Simulation summary

| compound | symmetry | theory | result |
|---|---|---|---|
| tetragonal AlPt6Fe | #123 | DFT (r2SCAN) | rigidity modulus 95.0 GPa; elastic modulus 253 GPa; Poisson's ratio σ 0.33; crystallographic density D_x 17.7 g/cm³; inverse volume compressibility 249 GPa; universal anisotropy index A^U 0.31 |
| cubic Cr2GaTe4 | #227 | DFT (r2SCAN) | rigidity modulus 22 GPa; elastic modulus 57 GPa |
| orthorhombic ZnPtZr2 | #38 | DFT (r2SCAN) | rigidity modulus 49.7 GPa; elastic modulus 133 GPa; Poisson's ratio σ 0.34; crystallographic density D_x 9.70 g/cm³; inverse volume compressibility 140 GPa; universal anisotropy index A^U 2.0 |
| tetragonal Pt5CaP | #123 | DFT (r2SCAN) | rigidity modulus 61.7 GPa; elastic modulus 167 GPa; Poisson's ratio σ 0.35; crystallographic density D_x 15.4 g/cm³; inverse volume compressibility 188 GPa; universal anisotropy index A^U 1.4 |